[r2SCAN] La2Ni2Zn (Immm, No. 71): net magnetic moment = 0.00 μB per formula unit